FrCl (Pm-3m) by r²SCAN + SOC -> split-off energy Δ_so 0.42 eV, valence-band spin splitting 0.00 meV, k-linear spin-splitting coefficient of the valence band 0.00 eV Å, magnitude of the conduction-band spin splitting 0.00 meV, SOC-induced spin-splitting parameter α (conduction band) 0.00 eV Å
Ba3Ce2ZrAs6 (C2/m) by r²SCAN + SOC -> split-off energy Δ_so 0.097 eV, valence-band spin splitting 0.00 meV, k-linear spin-splitting coefficient of the valence band 0.00 eV Å, magnitude of the conduction-band spin splitting 0.00 meV, SOC-induced spin-splitting parameter α (conduction band) 0.00 eV Å
Li2MgZnAs2 (P-4m2) by r²SCAN + SOC -> split-off energy Δ_so 0.27 eV, valence-band spin splitting 0.00 meV, magnitude of the conduction-band spin splitting 0.00 meV
rock-salt BaS (Fm-3m) by r²SCAN + SOC -> split-off energy Δ_so 0.13 eV, valence-band spin splitting 0.00 meV, k-linear spin-splitting coefficient of the valence band 0.00 eV Å, magnitude of the conduction-band spin splitting 0.00 meV, SOC-induced spin-splitting parameter α (conduction band) 0.00 eV Å
Ag2ZnI4 (I-42m) by r²SCAN + SOC -> split-off energy Δ_so 0.71 eV, valence-band spin splitting 0.00 meV, magnitude of the conduction-band spin splitting 0.00 meV
CaZnCl4 (I41/a) by r²SCAN + SOC -> split-off energy Δ_so 0.094 eV, valence-band spin splitting 0.00 meV, k-linear spin-splitting coefficient of the valence band 0.00 eV Å, magnitude of the conduction-band spin splitting 0.00 meV, SOC-induced spin-splitting parameter α (conduction band) 0.00 eV Å